Calculated properties

compound & space group & system & theory & formation energy of the defect with the Fermi level at mid-gap, under growth conditions that favour it [eV] \\
\hline
Li$_{2}$CsCl$_{3}$ & Pbcn & H$_{i}$ defect & the study of a defect (r2SCAN, against HSE06's band edges) & 2.19 \\